Comparing methods with experiment: density

Rb2TeCl6 (Fm-3m)
- calculated, LDA: 3.514 g/cm³
- expt.: 3.16 g/cm³
- expt.: 3.146 g/cm³

CaAl2O4 (P21/c)
- calculated, HSEsol: 3.06 g/cm³
- calculated, HSE06: 2.98 g/cm³
- calculated, r2SCAN+rVV10: 3.04 g/cm³
- calculated, PBEsol: 3.02 g/cm³
- calculated, SCAN: 3.03 g/cm³
- calculated, r2SCAN: 3 g/cm³
- calculated, r2SCANh: 3.02 g/cm³
- expt.: 2.98 g/cm³ (printed as relative density)
- expt.: 2.981 g/cm³ (298 K)
- expt.: 2.89 g/cm³ (monoclinic)
- expt.: 2945 kg/m³, or 2.945 g/cm³ (X-ray)

tetragonal CaO2 (I4/mmm)
- calculated, PBE: 3.118 g/cm³
- expt.: 3.23 g/cm³

Hf3P2 (Pnma)
- calculated, r2SCAN: 11.08 g/cm³
- calculated, PBEsol: 11.35 g/cm³
- expt.: 11.1 g/cm³ (X-ray)

Ge-IV
- calculated, LDA: 5.917 g/cm³
- calculated, PBEsol: 5.753 g/cm³
- calculated, PBE: 5.479 g/cm³
- calculated, r2SCAN: 5.706 g/cm³
- expt.: 5846 kg/m³, or 5.846 g/cm³ (δ, cubic, metastable, decompressed from high pressure)

Tutton salt Tl2Cu(SeO4)2·6H2O
- calculated, r2SCAN: 4.04 g/cm³
- calculated, r2SCAN+U: 4.05 g/cm³
- expt.: 3.94 g/cm³ (monoclinic, single crystal)

FeSbS (P21/c)
- calculated, PBE: 6.8 g/cm³
- calculated, r2SCAN: 7.05 g/cm³
- calculated, rev-vdW-DF2: 7.03 g/cm³
- calculated, r2SCANh: 7.13 g/cm³
- calculated, r2SCAN+rVV10: 7.13 g/cm³
- calculated, PBEsol: 7.261 g/cm³
- calculated, HSE06: 7.211 g/cm³
- expt.: 6.72 g/cm³ (gudmundite)

Sr3In2P4 (Pnnm)
- calculated, HSE06: 4.21 g/cm³
- calculated, r2SCAN: 4.2 g/cm³
- calculated, r2SCAN+rVV10: 4.27 g/cm³
- expt.: 4.28 g/cm³ (orthorhombic, X-ray density)

chalcopyrite CuInSe2 (I-42d)
- calculated, HSE06+D3: 5.88 g/cm³
- calculated, HSE06: 5.61 g/cm³
- calculated, r2SCAN: 5.68 g/cm³
- calculated, HSEsol: 5.83 g/cm³
- calculated, r2SCAN+rVV10: 5.77 g/cm³
- calculated, PBEsol: 5.786 g/cm³
- calculated, PBE: 5.492 g/cm³
- expt.: 5.77 g/cm³ (chalcopyrite)
- expt.: 5.75 g/cm³

BaCuSi4O10 (P4/ncc)
- calculated, r2SCAN: 3.47 g/cm³
- calculated, r2SCAN+U: 3.47 g/cm³
- expt.: 3.57 g/cm³ (effenbergerite, measured specific gravity, natural mineral)
- expt.: 3.52 g/cm³ (effenbergerite, X-ray density)

PuZn2 (Fd-3m)
- calculated, r2SCAN: 11.04 g/cm³
- calculated, PBEsol: 11.66 g/cm³
- expt.: 10.54 g/cm³ (Cu2Mg type, from X-ray cell)

perovskite SmVO3
- calculated, r2SCAN+U: 7.12 g/cm³
- calculated, r2SCAN+U+rVV10: 7.18 g/cm³
- calculated, PBEsol: 7.539 g/cm³
- calculated, PBE: 7.09 g/cm³
- expt.: 7.03 g/cm³ (perovskite, from unit-cell volume)